Task: estimate the rev-vdW-DF2 result for S (space group No. 20).
Answer: unit cell volume (8 atoms) 192.2 Å³ and volume per atom 24.02 Å³